First-principles data

r²SCAN gives rhombohedral Ba$_{3}$O [R$\bar{3}$] a ρ of 4.33 g/cc, an energy relative to competing phases of 147 meV/atom, a crystal binding energy relative to isolated atoms of 3.49 eV atom⁻¹ and a total density of states (TDOS) at E$_{F}$ of 0.83 per eV per atom.
r²SCAN gives monoclinic PtCuSe$_{3}$ [C2/m] a reflectivity (450 nm) of 51 %, a reflectivity (550 nm) of 48 %, a reflectivity (633 nm) of 47 % and a reflectivity (650 nm) of 47 %.
r²SCAN+rVV10 predicts that a film of orthorhombic Ca$_{3}$SiO (110) on TiO$_{2}$ (110) (P4$_{2}$/mnm) has an interface separation energy of 1.56 J/m², a minimum interfacial distance of 2.24 Å and an interface dipole of -2.18 eV.
r²SCAN with spin–orbit coupling predicts that monoclinic Cu$_{3}$AsSeS$_{3}$ [Cm] (remark: The undoped crystal's own electrons and holes change the coefficient by 10 μV/K or more up to 10²⁰ per cm³ at 300 K, up to 10²¹ at 600 K and up to 10²¹ at 900 K, and the second set's often at heavier doping and lower temperature too. Those values hang on the overlap, and on giving electrons and holes the same relaxation time. r2SCAN can close a real gap. HSE06 gives these bands a gap of 0.39 eV) has a Seebeck coefficient at zero doping and 300 K with 1/τ(E) ∝ DOS(E) of -31 μV/K, a Seebeck coefficient at zero doping and 600 K with 1/τ(E) ∝ DOS(E) of -22 μV/K and a Seebeck coefficient at zero doping and 900 K with 1/τ(E) ∝ DOS(E) of -11 μV/K.
HSE06 gives hexagonal Eu$_{4}$OCl$_{6}$ [P6$_{3}$mc] a theoretical band-gap energy of 3.26 eV.
EV93 predicts that In3Ga2N2As3 [Cm] has an electronic density of states near the Fermi level (within about 0.2 eV) of 0.050 states/eV per atom.
r²SCAN predicts that monoclinic Cu$_{3}$Pd$_{2}$ [C2/m] has a NN Pd–Cu separation of 2.57 Å.
r²SCAN+rVV10 shifted to the HSE06 gap gives orthorhombic AuTlSe [Pmma] a refractive index along the a axis at 589 nm of 3.91, a refractive index along the b axis at 589 nm of 4.43 and an index of refraction along c at a wavelength of 589 nm of 4.43.
r²SCAN predicts that rhombohedral WTiC$_{2}$ [R$\bar{3}$m] has a lightness in the CIE L*a*b* color space of 71, a CIELAB red-green coordinate a* of 3, a colour coordinate b* of 3 and a C* value in CIELAB color space of 4.
r²SCAN predicts that hexagonal Co$_{3}$Mg$_{2}$Si [P6$_{3}$/mmc] has a width of the energy range where the principal components of Re ε differ in sign of 0.00 eV and a mean ε2 over 800–2500 nm (interband only, no Drude term) of 47.
r²SCAN gives monoclinic PdNi$_{3}$Ti$_{2}$HfAs$_{4}$ [Pm] an EFG tensor eigenvalue V$_{zz}$ for Hf of -11.6 ×10²¹ V/m², an asymmetry parameter of the electric field gradient at Hf of 0.19, a Hf NQCC (absolute value) of 944 MHz and a highest pure quadrupole resonance frequency of hafnium of 202 MHz.
r²SCAN gives B2 NiMn a total magnetic moment per atom of 2.40 μB/atom.